Calculations on Bi (I41/amd, #141) with r2SCAN+rVV10 yield a formation energy from the elements of 0.07 eV/atom.
With r2SCAN+U, we obtain for manganese palladium fluoride (MnPd2F6) (R3, #146) a formation energy from the elements of -1.86 eV/atom.
With r²SCAN, we obtain for Sr2Pd2Al (I4/mmm) a formation energy from the elements of -0.42 eV/atom.
Calculations on potassium aluminum fluoride (KAl2F7) (P4/mmm, #123) with r²SCAN yield a formation energy from the elements of -3.68 eV/atom.
With GGA-PBE, we obtain for Al3O3N (R-3m) a formation energy from the elements of -2.47 eV/atom.
With HSEsol, we obtain for K2AuInSb2 (Pmm2) a formation energy from the elements of -0.41 eV/atom.
With SevenNet-0 (machine-learned potential), we obtain for Ru2Co3Ag5 intermetallic (P-6m2, #187) a formation energy from the elements of 0.17 eV/atom.
Calculations on ThNI (P4/nmm) with optB86b-vdW yield a formation energy from the elements of -1.89 eV/atom.
Calculations on Se8IBr (P1, #1) with r2SCAN+D4 yield a formation energy from the elements of 0.00 eV/atom.
With GGA-PBEsol, we obtain for B8P7N (P3m1) a formation energy from the elements of -0.38 eV/atom.
Calculations on MgGa2O(BO3)2 (R32) with r²SCAN yield a formation energy from the elements of -2.42 eV/atom.
With r²SCAN, we obtain for radium hafnium nitride (RaHfN2) (P4/nmm, #129) a formation energy from the elements of -1.46 eV/atom.
Calculations on rutile-type RuO2 with SevenNet-l3i5 (machine-learned potential) yield a formation energy from the elements of -0.99 eV/atom. When it is measured, the formation enthalpy is -305 kJ/mol (tetragonal, 298 K).
Calculations on zinc-blende SiGe (F-43m) with LDA (remark: doubtful: it includes the strain energy of another functional's geometry) yield a formation energy from the elements of 0.05 eV/atom.
Calculations on sodium tin sulfide (Na2SnS3) (C2/c, #15) with r²SCAN yield a formation energy from the elements of -1.03 eV/atom.
Calculations on tausonite (SrTiO3) with GGA-PBEsol yield a formation energy from the elements of -3.28 eV/atom. As measured, it has a formation enthalpy of -398.9 kcal/mol.